We ran Eliashberg theory (on r2SCAN's linear response, with PBEsol's spin-orbit correction) on Ra₃BiO (#221) and found that its electronic heat capacity coefficient calculated with r2SCAN, after any correction for spin-orbit interaction is 9.03 mJ/(mol K²), its superconducting transition temperature from anisotropic Eliashberg theory in r2SCAN, including any correction for spin-orbit coupling is 0.2 K, its total EPC strength is 0.42, its superconducting Tc within the isotropic approximation to Eliashberg theory is 0.2 K, its defect-free London length λL calculated with r2SCAN, including the spin-orbit correction if any is 67 nm and its intrinsic coherence length ξ0 (r²SCAN, SOC-corrected where applicable) is 2804 nm.

When AuSb (Fm-3m) is calculated with Eliashberg theory (on r2SCAN's linear response, with PBEsol's spin-orbit correction), the electronic heat capacity coefficient calculated with r2SCAN, after any correction for spin-orbit interaction is 4.24 mJ/(mol K²), the superconducting transition temperature from anisotropic Eliashberg theory in r2SCAN, including any correction for spin-orbit coupling is 4.4 K, the total EPC strength is 0.90, the isotropic Eliashberg Tc (r2SCAN, SOC-corrected where applicable) is 4.3 K, the relative spread of the superconducting gap over the Fermi surface (r2SCAN, with any SOC correction) is 39 % and the defect-free London length λL calculated with r2SCAN, including the spin-orbit correction if any is 28 nm.

We ran r2SCAN with the coupling to phonons on Y₂Tc₃Rh (#194) (spin-orbit: if heavy) and found that its electronic heat capacity coefficient calculated with r2SCAN, after any correction for spin-orbit interaction is 11.84 mJ/(mol K²).

We ran r2SCAN with the coupling to phonons on ScZrTc4 (P63mc) (spin-orbit: if heavy) and found that its electronic heat capacity coefficient calculated with r2SCAN, after any correction for spin-orbit interaction is 28.18 mJ/(mol K²).

When TaWN (#129) is calculated with Eliashberg theory (on r2SCAN's linear response, with PBEsol's spin-orbit correction), the electronic heat capacity coefficient calculated with r2SCAN, after any correction for spin-orbit interaction is 2.08 mJ/(mol K²), the superconducting transition temperature from anisotropic Eliashberg theory in r2SCAN, including any correction for spin-orbit coupling is 5.4 K, the total EPC strength is 0.41, the superconducting Tc within the isotropic approximation to Eliashberg theory is 0.5 K, the relative spread of the superconducting gap over the Fermi surface (r2SCAN, with any SOC correction) is 239 % and the defect-free London length λL calculated with r2SCAN, including the spin-orbit correction if any is 45 nm.

We ran Eliashberg theory (on r2SCAN's linear response, with PBEsol's spin-orbit correction) on VW2Mo2 (C2/m) and found that its electronic heat capacity coefficient calculated with r2SCAN, after any correction for spin-orbit interaction is 6.26 mJ/(mol K²), its superconducting transition temperature from anisotropic Eliashberg theory in r2SCAN, including any correction for spin-orbit coupling is 0.0 K, its electron-phonon mass enhancement parameter λ at the r2SCAN level, after any spin-orbit coupling correction is 0.23, its isotropic Eliashberg Tc (r2SCAN, SOC-corrected where applicable) is 0.0 K, its product λ⟨ω²⟩ of EPC constant and mean square phonon frequency is 150 meV² and its logarithmic average phonon frequency ω_log in r2SCAN, including any spin-orbit correction is 23.0 meV.

When Y₂PtSe (#63) is calculated with Eliashberg theory (on r2SCAN's linear response, with PBEsol's spin-orbit correction), the electronic heat capacity coefficient calculated with r2SCAN, after any correction for spin-orbit interaction is 7.43 mJ/(mol K²), the superconducting transition temperature from anisotropic Eliashberg theory in r2SCAN, including any correction for spin-orbit coupling is 0.3 K, the total EPC strength is 0.43, the superconducting Tc within the isotropic approximation to Eliashberg theory is 0.3 K, the defect-free London length λL calculated with r2SCAN, including the spin-orbit correction if any is 85 nm and the intrinsic coherence length ξ0 (r²SCAN, SOC-corrected where applicable) is 1213 nm.

We ran r2SCAN with the coupling to phonons on B2 YIn and found that its electronic heat capacity coefficient calculated with r2SCAN, after any correction for spin-orbit interaction is 2.70 mJ/(mol K²).

When ScZrNb₃C₃N₂ (#160) (spin-orbit: if heavy) is calculated with r2SCAN with the coupling to phonons, the electronic heat capacity coefficient calculated with r2SCAN, after any correction for spin-orbit interaction is 14.95 mJ/(mol K²).

We ran Eliashberg theory (on r2SCAN's linear response, with PBEsol's spin-orbit correction) on Zr₆NiBi₂ (#189) and found that its electronic heat capacity coefficient calculated with r2SCAN, after any correction for spin-orbit interaction is 22.74 mJ/(mol K²), its superconducting transition temperature from anisotropic Eliashberg theory in r2SCAN, including any correction for spin-orbit coupling is 0.8 K, its total EPC strength is 0.45, its superconducting Tc within the isotropic approximation to Eliashberg theory is 0.6 K, its defect-free London length λL calculated with r2SCAN, including the spin-orbit correction if any is 79 nm and its coherence length ξ of the defect-free superconductor is 507.4 nm.

When Ta₃Se₂ (#139) is calculated with Eliashberg theory (on r2SCAN's linear response, with PBEsol's spin-orbit correction), the electronic heat capacity coefficient calculated with r2SCAN, after any correction for spin-orbit interaction is 8.16 mJ/(mol K²), the superconducting transition temperature from anisotropic Eliashberg theory in r2SCAN, including any correction for spin-orbit coupling is 2.5 K, the total EPC strength is 0.58, the superconducting Tc within the isotropic approximation to Eliashberg theory is 2.0 K, the defect-free London length λL calculated with r2SCAN, including the spin-orbit correction if any is 63 nm and the intrinsic coherence length ξ0 (r²SCAN, SOC-corrected where applicable) is 222 nm.

When Nb₃Se₂ (#139) is calculated with r2SCAN with the coupling to phonons, the electronic heat capacity coefficient calculated with r2SCAN, after any correction for spin-orbit interaction is 5.45 mJ/(mol K²).

We ran Eliashberg theory (on r2SCAN's linear response, with PBEsol's spin-orbit correction) on YMgTl (#194) and found that its electronic heat capacity coefficient calculated with r2SCAN, after any correction for spin-orbit interaction is 1.32 mJ/(mol K²), its superconducting transition temperature from anisotropic Eliashberg theory in r2SCAN, including any correction for spin-orbit coupling is 0.0 K, its total EPC strength is 0.13, its superconducting Tc within the isotropic approximation to Eliashberg theory is 0.0 K, its λep⟨(ħω)²⟩ in r²SCAN, including any correction for spin–orbit coupling is 32 meV² and its logarithmic average phonon frequency ω_log in r2SCAN, including any spin-orbit correction is 11.7 meV.

We ran r2SCAN with the coupling to phonons on Sc2Rh3In (P-3m1) and found that its electronic heat capacity coefficient calculated with r2SCAN, after any correction for spin-orbit interaction is 2.76 mJ/(mol K²).